{"compound": "orthorhombic Rb2Cu2SeS", "space_group": "Amm2", "method": "r2SCAN+rVV10", "energy above the hull (EAH) [meV/atom]": 2, "E_coh [eV atom⁻¹]": 3.44, "ρ [g/cm³]": 3.71}
{"compound": "tetragonal MgTaPtAu", "space_group": "I-4m2", "method": "PET-OMat-S (machine-learned potential)", "bulk modulus B_0 [GPa]": 125}
{"compound": "Fe5RuPd4", "space_group": "Cmmm", "method": "DFT (PBEsol)", "net magnetic moment μ [μB per atom]": 1.45}
{"compound": "BaSrSn", "space_group": "Pnma", "method": "DFT (r2SCAN)", "position of the strongest infrared absorption band [cm⁻¹]": 87, "intensity of the strongest IR band [km/mol]": 147, "total infrared intensity [km/mol]": 611, "ω_LO,max [cm⁻¹]": 130}
{"compound": "Li3LaBi2", "space_group": "P-3m1", "method": "DFT (r2SCAN)", "mean Bader effective charge Q_B of Li [e]": 0.86, "mean Bader effective charge Q_B of La [e]": 1.56, "mean Bader effective charge Q_B of Bi [e]": -2.07}
{"compound": "cubic Ta6PdPt", "space_group": "Pm-3", "system": "uniaxial strain ∥ [111]: -0.8%", "method": "DFT (r2SCAN)", "N(E) within ~0.2 eV of E_F [states/eV per atom]": 1.002, "elastic strain energy [meV/atom]": 0.751, "uniaxial stress (tension positive) [GPa]": -1.732}
{"compound": "KCuI2", "space_group": "I-42d", "method": "rev-vdW-DF2", "remark": "doubtful: it relaxed to a cell whose proportions differ from the given one's by over 8%", "minimum optical phonon frequency ω_min at the Γ point (imaginary modes negative) [cm⁻¹]": 30.56}
{"compound": "tetragonal CaZn2Al6", "space_group": "P4/mmm", "method": "DFT (r2SCAN)", "bulk modulus B_0 [GPa]": 76}
{"compound": "tetragonal Ag2FeCuP2O8", "space_group": "P-4", "method": "optPBE-vdW", "net magnetic moment μ [μB per atom]": 0.31}
{"compound": "monoclinic BaO2H2(10-1) deposited on tetragonal BaTiO3(210)", "method": "r2SCAN+rVV10 with HSE06 band edges", "band offset VBM(BaO2H2) − VBM(BaTiO3) [eV]": -1.17, "band offset CBM(BaO2H2) − CBM(BaTiO3) [eV]": 2.02}
{"compound": "monoclinic Cs2NaInI4", "space_group": "P2/m", "method": "r2SCAN + spin-orbit coupling", "SOC-induced valence-band spin splitting [meV]": 0.00, "linear spin-splitting coefficient for holes [eV Å]": 0.00, "CB spin splitting [meV]": 0.00, "conduction-band spin-splitting coefficient α [eV Å]": 0.00}
{"compound": "rhombohedral ZrInSeS", "space_group": "R3m", "method": "hybrid DFT (HSE06)", "average volume per atom [Å³ per atom]": 24.5}
{"compound": "hexagonal Tb3Mn3Ga2Si", "space_group": "P-62m", "method": "DFT (r2SCAN)", "mean Tb Bader volume [Å3]": 18.1, "mean Mn Bader volume [Å3]": 17.4, "mean Ga Bader volume [Å3]": 25.7, "mean Si Bader volume [Å3]": 23.9}
{"compound": "orthorhombic HfZr2Cu3Al3", "space_group": "Amm2", "method": "DFT (r2SCAN)", "elastic stiffness constant C44 [GPa]": 74.6, "elastic stiffness constant C55 [GPa]": 112, "elastic stiffness constant C66 [GPa]": 113}
{"compound": "trigonal PbAlTeO6", "space_group": "P-31c", "method": "DFT (r2SCAN)", "color coordinate L*": 46, "color coordinate a*": -3, "CIELAB b*": -11, "CIELAB chroma": 11}
{"compound": "L21 YPd2In", "method": "DFT (r2SCAN)", "E_form [eV atom⁻¹]": -0.88}
{"compound": "SrSiTeO6", "space_group": "P-6c2", "method": "DD-r2SCANH", "calculated E_g^dir [eV]": 7.379}
{"compound": "CdCl2/MoO3 vdW heterojunction", "method": "r2SCAN+rVV10 with HSE06 band edges", "band offset CBM(CdCl2) − CBM(MoO3) [eV]": 3.02}
{"compound": "SmBrClF", "space_group": "R3m", "method": "r2SCAN+rVV10", "m*_DOS (electrons) [m_0]": 1.1, "conduction band effective density of states N_c at 300 K [cm⁻³]": 2.8e+19, "energy separation between the two lowest conduction bands [eV]": 1.08, "valence-band hole effective mass [m_0]": 1.9, "hole DOS mass m_dh [m_0]": 3.1, "hole effective density of states (Nv) at 300 K [cm⁻³]": 1.3e+20}
{"compound": "monoclinic SrTiVO5", "space_group": "C2/c", "method": "r2SCAN+U", "net magnetic moment μ [μB per atom]": 0.12}
{"compound": "spinel tin nitride", "experimental value": "shear modulus 64 GPa (γ, spinel, nanoindentation)", "method": "HSEsol", "polycrystalline shear modulus G [GPa]": 115, "orientation-averaged Young's modulus [GPa]": 291, "polycrystalline Poisson's ratio ν": 0.267, "elastic stiffness c11 [GPa]": 311, "elastic stiffness c12 [GPa]": 157, "elastic stiffness c13 [GPa]": 157}
{"compound": "ZnTiN2", "space_group": "Pna21", "system": "(110) surface, ending in TiN over N", "method": "DFT (r2SCAN)", "shift of the outer N atoms toward the vacuum, relative to the slab midplane [Å]": 0.11, "shift of the outer Ti atoms toward the vacuum, relative to the slab midplane [Å]": -0.05}
{"compound": "Cu3O3F", "space_group": "P-1", "method": "DFT (r2SCAN)", "Pugh's ratio B/G": 3.12, "longitudinal elastic wave velocity (v_l) [km/s]": 5.07, "shear-wave speed c_s [km/s]": 2.40, "mean sound speed [km/s]": 2.70, "Debye temperature [K]": 368, "κ_L,min [W/mK]": 1.1}
{"compound": "tetragonal LaAgF4", "space_group": "P4/mmm", "method": "r2SCAN + spin-orbit coupling", "SOC-induced valence-band spin splitting [meV]": 0.00, "linear spin-splitting coefficient for holes [eV Å]": 0.00, "CB spin splitting [meV]": 0.00, "conduction-band spin-splitting coefficient α [eV Å]": 0.00}
{"compound": "monoclinic MnSb4Se7", "space_group": "C2/m", "method": "r2SCAN+rVV10", "net magnetic moment μ [μB per atom]": 0.00}
{"compound": "monoclinic indium niobate", "system": "inner-shell 3d electrons of Nb atoms, reference: niobium, in space group 229", "method": "DFT (r2SCAN)", "binding energy below the valence band edge [eV]": 204.60, "BE shift [eV]": 2.30, "ΔBE (initial-state contribution) [eV]": 0.50, "core-level shift due to final-state effects [eV]": 1.81}
{"compound": "a-Al25Si12.5O62.5 (at.%)", "system": "C incorporated on the Si site (C_Si)", "method": "hybrid DFT (HSE06)", "remark": "this method failed its lab check; a learned potential made the glass; HSE06 spreads holes too much in silica", "standard deviation of the thermodynamic transition level ε(0/-1) with respect to the VBM, over sites [eV]": 0.34, "standard deviation of the thermodynamic transition level ε(-1/-2) with respect to the VBM, over sites [eV]": 0.69, "standard deviation of the thermodynamic transition level ε(0/-2) with respect to the VBM, over sites [eV]": 0.33}
{"compound": "cubic Zn3MnSe4", "space_group": "P-43m", "method": "DFT (r2SCAN)", "shear modulus [GPa]": 24.9, "elastic modulus [GPa]": 65.8, "Poisson coefficient": 0.32, "ρ [g/cm³]": 5.03, "bulk modulus [GPa]": 61.5, "universal elastic anisotropy (A_U)": 0.78}
{"compound": "alluaudite-like NaCo3(HAsO4)2(AsO4)", "method": "r2SCAN+U shifted to the HSE06 gap", "n_∞": 1.80, "high-frequency relative permittivity": 3.23, "n(589 nm)": 1.83, "Δn(λ → ∞)": 0.050, "birefringence (λ = 589 nm)": 0.052, "V-number": 40}
{"compound": "PbTe2", "space_group": "Pa-3", "system": "(110) surface, ending in PbTe2 (out of Pb2Te2) over Te, from the bulk band edges", "method": "r2SCAN+rVV10", "VBM depth below vacuum [eV]": 4.25}
{"compound": "cubic Pb2YSbO6", "space_group": "Fm-3m", "method": "DFT (r2SCAN)", "Sb 5s PDOS per atom integrated over occupied states": 0.6, "normalized first moment of the occupied Sb 5s projected density of states about the VBM [eV]": -7.31, "Sb 5p PDOS per atom integrated over occupied states": 1.0, "normalized first moment of the occupied Sb 5p projected density of states about the VBM [eV]": -4.18, "O 2p PDOS per atom integrated over occupied states": 5.0, "normalized first moment of the occupied O 2p projected density of states about the VBM [eV]": -1.82}
{"compound": "monoclinic CrP2O6", "space_group": "C2/c", "method": "r2SCAN+U and HSE06", "static dielectric constant κ": 6.0}